r²SCAN gives Ti$_4$SnON$_2$ [P$\bar{6}$m2] a density of states at the Fermi level with spin-orbit coupling of 0.53 per eV per atom.

r²SCAN predicts that Ca3Au4P2 [C2/m] has an absorption cross section per unit volume of a small sphere in water from 400 to 700 nm of 15 μm²/μm³ and an absorption cross section per unit volume of a small sphere in water from 700 to 1350 nm of 6.8 μm²/μm³.

r2SCAN with spin–orbit coupling gives p-type conduction in AgAl$_5$Te$_8$ [P$\bar{4}$2m] (remark: The undoped crystal's own electrons and holes change the coefficient by 10 μV/K or more up to 10¹⁸ per cm³ at 900 K, and the second set's often at heavier doping and lower temperature too. Those values hang on the gap, and on giving electrons and holes the same relaxation time. r2SCAN usually makes a gap too narrow. HSE06 gives these bands a gap of 1.63 eV) a thermoelectric power at 300 K and a carrier density of 1e+18 cm⁻³ of 622 μV K⁻¹, a thermoelectric power at 300 K and a carrier density of 1e+19 cm⁻³ of 423 μV K⁻¹, a thermoelectric power at 300 K and a carrier density of 1e+20 cm⁻³ of 227 μV K⁻¹ and a thermoelectric power at 300 K and a carrier density of 1e+21 cm⁻³ of 64 μV K⁻¹.

r2SCAN+rVV10 predicts that KH2PO2 [C2/c] has a maximum M$_2$ (longitudinal acoustic mode) of 10.19 10⁻¹⁵ s³/kg, a max. Brillouin FOM (n⁷p²/ρv) of 177 10⁻⁹ m² s/kg, a dn_avg/dP of 23.28 10⁻³ per GPa and a maximum stress-optic constant C of 7.16 per TPa.

PET-OMat-S (machine-learned potential) gives Y2LaCu [P4mm] a lowest zone-centre optic mode frequency (negative when imaginary) of 68.08 cm^-1.

HSE06 with spin–orbit coupling predicts that conduction electrons in Ag$_3$AsS$_4$ [P$\bar{4}$3n] has a thermoelectric power at 600 K and a carrier density of 1e+18 cm⁻³ of -398 μV K⁻¹, a thermoelectric power at 600 K and a carrier density of 1e+19 cm⁻³ of -208 μV K⁻¹ and a thermoelectric power at 600 K and a carrier density of 1e+20 cm⁻³ of -76 μV K⁻¹.

r²SCAN predicts that CaScNi$_2$Si$_4$ [Amm2] has an imaginary part of the dielectric constant due to interband transitions at 3 eV of 13 and an imaginary part of the dielectric constant due to interband transitions at 5 eV of 9.1.

HSE predicts that RuPdZnGa [Pmmm] (remark: doubtful: it includes the strain energy of another functional's geometry) has a formation energy per atom of -0.6 eV atom⁻¹.